orthorhombic indium(I) bromide (InBr) in Cmcm | r2SCAN | unit cell volume (8 atoms): 260.1 Å³